Er2Rh3Si in R-3m by DFT (r2SCAN) -> average on-site IFC (Er) 109 N/m, average on-site IFC (Rh) 153 N/m, average on-site IFC (Si) 128 N/m
SrH2PbO2Cl2 in Cm by MACE-MPA-0+D3(BJ) (machine-learned potential) -> maximum zone-centre vibrational frequency of the computational cell 3674 cm^-1
CdZnS2 in Pmc21, Cd vacancy, in the growth that favours it most by r2SCAN with HSE06 band edges (remark: further charges may be stable) -> defect formation energy at the valence band maximum (q = +4) 1.88 eV, defect formation energy at the valence band maximum (q = +2) 1.18 eV, defect formation energy at the valence band maximum (q = 0) 2.55 eV, defect formation energy at the valence band maximum (q = -1) 3.20 eV, defect formation energy at the valence band maximum (q = -2) 4.36 eV
Ge2Si in Imm2 by hybrid DFT (HSE06) -> computed direct band gap 1.620 eV